Simulation summary

α-PbO2-type GeO2 in #60 | G0W0@r2SCAN (with r2SCAN's spin-orbit coupling added) | calculated G0W0+SOC direct–fundamental gap difference 0.00 eV
ReO3-type UO3 | G0W0@r2SCAN (with r2SCAN's spin-orbit coupling added) | calculated G0W0+SOC direct–fundamental gap difference 0.53 eV